First-principles data

Q: What does r²SCAN give for Cu1 In1 Rh2 (P4/mmm)?
A: The atomic volume is 14.6 Å³ per atom.